Computed values

PBE+U gives europium neodymium nickel boride (Eu₂NdNi₁₃B₂) (P6/mmm) a unit-cell volume of 240.5 Å³ and a number of atoms in the cell of 18. MACE-MPA-0+D3(BJ) (machine-learned potential) predicts that scandium indium nitride (ScInN₂) (P3m1) has a unit-cell volume (4 atoms) of 59.31 Å³ and a volume per atom of 14.83 Å³. r²SCAN gives Li₂₁Cr₆Mn₂Si₁₆H₂F₁₇ (I4/mmm) a unit-cell volume (128 atoms) of 1260 Å³. r²SCAN gives lithium hafnium osmium hydride (LiHfOs₂H₆) (Fm3̄m) a unit-cell volume (40 atoms) of 340.8 Å³. r²SCAN gives La₂N₂S (C2/c) a unit-cell volume of 383.0 Å³ and a number of atoms in the cell of 20. r²SCAN predicts that manganese gallium silicide (MnGaSi) (P4/nmm) has a unit-cell volume (Z = 2) of 84.30 Å³. MS-B86bl predicts that intermetallic Ta₂NbW₅ (Pmm2) has a unit-cell volume (Z = 1) of 133.8 Å³. r²SCAN predicts that copper mercury selenide (CuHg₂Se₃) (Cc) has a unit-cell volume (24 atoms) of 621.8 Å³ and a volume per atom of 25.91 Å³. PBE gives titanium niobium silicide (TiNbSi₄) (F222) a unit-cell volume of 346.8 Å³ and a number of formula units Z of 4. MACE-MPA-0 (machine-learned potential) predicts that HfSi7C8 (R3m) has a unit-cell volume (hexagonal axes, 48 atoms) of 539.6 Å³. r²SCAN predicts that intermetallic TaMn₃Ni₁₂ (P4/mmm) has a unit-cell volume of 182.6 Å³, a number of formula units Z of 1 and a volume per atom of 11.41 Å³. r²SCAN gives CSi₁₃ (R3m) a unit-cell volume (hexagonal axes, Z = 3) of 789.4 Å³.